Calculated properties

## CsCuI2 [P4/nmm]
MS0 results
unit cell volume (8 atoms): 311.8 Å³

## SiGeF8 [C2/m]
PBE+D3(BJ) results
remark: doubtful
unit-cell volume (20 atoms): 245.9 Å³

## HgSe3TeZn3 [Pm]
Stillinger-Weber (force field) results
unit cell volume (8 atoms): 203.5 Å³

## AgLaS [P4/nmm]
r2SCAN+D3(BJ) results
unit cell volume: 159.7 Å³
number of formula units Z: 2

## BaMn2O6Sr [Fm-3m]
MACE-MPA-0 (machine-learned potential) results
remark: not the ground state
unit cell volume: 495.7 Å³
number of formula units Z: 4
volume per atom: 12.39 Å³

## V2Mo3 [R-3m]
HSE06 results
conventional cell volume (hexagonal axes, Z = 3): 215.7 Å³
volume per atom: 14.38 Å³

## 1T-titanium disulfide [P-3m1]
rev-vdW-DF2 results
unit-cell volume (3 atoms): 55.98 Å³

## SeTi2 [C2/m]
SevenNet-0 (machine-learned potential) results
unit cell volume (24 atoms): 433.6 Å³
volume per atom: 18.07 Å³

## CuO3Pb2 [Immm]
PBEsol results
unit-cell volume (Z = 2): 177.6 Å³

## Sr2VO4 [I4/mmm]
r2SCAN+U results
cell volume (28 atoms): 370.2 Å³

## HfNb2O8Sr [C2/m]
r2SCAN results
unit cell volume: 400.3 Å³
number of formula units Z: 2

## Al36NbTi36Zr35 [R-3m]
r2SCAN results
unit-cell volume (hexagonal axes): 5988 Å³
number of formula units Z: 3

## Na5AgF6 [P2/m]
PBE results
cell volume V: 162.0 Å³
number of formula units Z: 1

## Br4MnRb [C2/c]
r2SCAN+U+rVV10 results
cell volume V: 714.5 Å³
number of formula units Z: 4
volume per atom: 29.77 Å³

## Cu2B3S2 [I4/m]
PBE results
unit-cell volume (28 atoms): 448.0 Å³
volume per atom: 16.00 Å³

## Ni3Sc2Zn [P6_3/mmc]
PBEsol results
volume of the conventional unit cell (12 atoms): 165.6 Å³

## CrS2Sr [P4/nmm]
LDA results
unit cell volume: 163.0 Å³
number of atoms in the cell: 8

## C6Cr23 [Fm-3m]
revPBE+D3 results
unit cell volume: 1132 Å³
number of formula units Z: 4
volume per atom: 9.760 Å³

## Au3Ga [Immm]
PBEsol results
unit cell volume (Z = 2): 135.7 Å³

## As2BSc [P3m1]
MACE-MPA-0 (machine-learned potential) results
remark: doubtful: it relaxed to a cell whose proportions differ from the given one's by over 8%
volume of the unit cell (4 atoms): 75.59 Å³
volume per atom: 18.90 Å³

## MoSe4Sn [Cm]
rVV10 results
conventional cell volume: 293.8 Å³
number of atoms in the cell: 12
volume per atom: 24.49 Å³

## GaAsH2Br2 [C2221]
r2SCAN results
unit-cell volume (24 atoms): 617.0 Å³

## cobalt [Fd-3m]
r2SCAN results
unit cell volume (24 atoms): 269.8 Å³

## N4PuSm2 [Pbam]
r2SCAN results
volume of the conventional unit cell: 205.9 Å³
number of atoms in the cell: 14